{"compound": "europium diselenide", "space_group": "P4/nmm", "method": "PBEsol", "cell volume (Z = 2) [Å³]": 139.2}
{"compound": "lithium copper sulfide LiCuS", "space_group": "F-43m", "method": "SG4", "cell volume (12 atoms) [Å³]": 164.0}
{"compound": "cesium magnesium copper selenide CsMgCuSe2", "space_group": "Cmme", "method": "WC", "cell volume (20 atoms) [Å³]": 553.7}
{"compound": "Ir2CuZn5 intermetallic", "space_group": "I4/mmm", "method": "LDA", "cell volume (Z = 2) [Å³]": 205.6}
{"compound": "UCr2", "space_group": "Imma", "method": "PBEsol", "cell volume (Z = 4) [Å³]": 172.4}
{"compound": "titanium orthosilicate", "space_group": "R-3m", "method": "SevenNet-l3i5 (machine-learned potential)", "cell volume (hexagonal axes) [Å³]": 754.9, "number of atoms in the cell": 36}
{"compound": "niobium zinc aluminum silicide Nb4Zn3Al6Si3", "space_group": "Pmm2", "method": "PET-OMat-S (machine-learned potential)", "cell volume [Å³]": 247.3, "number of formula units Z": 1}
{"compound": "indium gallium sulfide InGaS2", "space_group": "P6_3mc", "method": "PET-MAD-S 1.6+D3(BJ) (machine-learned potential)", "cell volume [Å³]": 190.4, "number of atoms in the cell": 8}